Calculations on rhombohedral Al5P2As2Sb (R3m, no. 160) (at 3 GPa) with GFN1-xTB (tight binding) (remark: without LO-TO splitting) yield a top optical phonon of 486 cm-1.
Calculations on rhombohedral DyNi12B6 (R-3m, no. 166) with r²SCAN yield a volume of 10 Å³/atom.
With r²SCAN, we obtain for rhombohedral SrHf4(PO4)6 (R-3, no. 148) (at 300 K) a median speed (heat carriers) of 2.4 km/s.
With r²SCAN, we obtain for Nb2Fe2BiSb (Pm) a distance to the next valence band of 0.00 eV.
Calculations on Mg5Au (Cmmm) with r²SCAN yield a volume of 20 Å³/atom.
Calculations on the (100) surface of Ni3Fe (P4/nmm) (7.3 Å film) with BLYP (remark: doubtful: it includes the strain energy of another functional's geometry) yield a surface energy of 2.0 J/m2.
Calculations on monoclinic C4H7N9 (P2_1/c, no. 14) with r²SCAN+rVV10 yield an energy above hull of 287 meV/atom, a cohesive energy of 4.44 eV/atom and a density of 1.63 g/cm³.
With HSE06, we obtain for monoclinic B4O3N2 (Cm, no. 8) a calculated least direct gap of 6.03 eV.
Calculations on cubic Rb2SCl6 (Fm-3m, no. 225) (-0.5% uniaxial strain along [111]) with HSE06 yield a calculated band gap of 2.8 eV.
With r²SCAN+rVV10, we obtain for monoclinic C4H5LiO2 (C2/c, no. 15) an elastic constant (C44) of 16.6 GPa, an elastic constant (C55) of 12.6 GPa, an elastic constant (C66) of 6.6 GPa, an elastic constant (C15) of 0.7 GPa, an elastic constant (C25) of 1.7 GPa and an elastic constant (C35) of 8.3 GPa.
With r²SCAN, we obtain for As at infinite dilution in A15 V3Ge (Pm-3n, no. 223) (remark: it replaces Ge; with a chemical potential of -1.46 eV for the replaced atom) a heat of solution from its element of -2.06 eV.
With HSE06, we obtain for a vacant zirconium site (Va_Zr) in orthorhombic CuInZrSe3 (Cmcm, no. 63) a transition level above valence band (-3/-4) of 0.02 eV and a transition level below conduction band (-3/-4) of 0.77 eV.
Calculations on hexagonal Mg2PdAl3 (P6_3/mmc, no. 194) with r²SCAN yield an absorption of a small sphere in water (400 to 700 nm) of 11 μm²/μm³ and an absorption of a small sphere in water (700 to 1350 nm) of 3.4 μm²/μm³.
With PET-OMat-S (machine-learned potential), we obtain for orthorhombic MnFe14Si (Cmmm, no. 65) (remark: without LO-TO splitting) a top optical phonon of 347 cm-1.
Calculations on orthorhombic B4N3P (Amm2, no. 38) with GFN1-xTB (tight binding) yield a bulk modulus of 287 GPa.
Calculations on monoclinic La8Mg2Zn (C2/m, no. 12) with r²SCAN yield an electrons per atom (filled shells, La 5d) of 2.5, a band centre from the Fermi level (filled shells, La 5d) of -0.93 eV, an electrons per atom (filled shells, La 4f) of 0.1, a band centre from the Fermi level (filled shells, La 4f) of -0.59 eV, an electrons per atom (filled shells, Zn 3d) of 10 and a band centre from the Fermi level (filled shells, Zn 3d) of -6.92 eV.